DFT results

Mg3InGaO6 (space group R3m), at 300 K by r2SCAN meta-GGA → frequency below which heat is carried in 100 nm grains (50%) 140 cm-1, frequency below which heat is carried in 100 nm grains (90%) 310 cm-1
cesium radium nickel fluoride (CsRa2Ni2F9) (space group R3m, #160) by r2SCAN+U → effective density of valence states at 300 K 2.1e+21 per cm³, distance to the next valence band of its spin 0.00 eV, distance to the valence top of the other spin 0.07 eV